Simulation summary

With r2SCAN + spin-orbit coupling, we obtain for Ag2Ga2Se3S in C2 (remark: The undoped crystal's own electrons and holes change the coefficient by 10 μV/K or more up to 10¹⁸ per cm³ at 900 K, and the second set's often at heavier doping and lower temperature too. Those values hang on the gap, and on giving electrons and holes the same relaxation time. r2SCAN usually makes a gap too narrow. HSE06 gives these bands a gap of 1.61 eV) a undoped conductivity over relaxation time (600 K) of 0.00016 ×10¹⁸ per Ω m s and a undoped conductivity over relaxation time (900 K) of 0.010 ×10¹⁸ per Ω m s.
With r²SCAN, we obtain for Cu3Ti-type Cu3Sn an elastic constant (C11) of 209 GPa, an elastic constant (C12) of 97.6 GPa, an elastic constant (C13) of 109 GPa, an elastic constant (C22) of 176 GPa, an elastic constant (C23) of 92.3 GPa and an elastic constant (C33) of 151 GPa.
With BEEF-vdW, we obtain for Ta3Nb3As3Sb2P in C2 (-0.75% equibiaxial strain in (001)) a theoretical band gap of 0.00 eV.
With HSE06 + spin-orbit coupling, we obtain for electron carriers in ZnBe2Te3 in Cc a Seebeck coefficient at 600 K (doping 1e+18 per cm³) of -602 μV/K, a Seebeck coefficient at 600 K (doping 1e+19 per cm³) of -405 μV/K, a Seebeck coefficient at 600 K (doping 1e+20 per cm³) of -218 μV/K and a Seebeck coefficient at 600 K (doping 1e+21 per cm³) of -80 μV/K.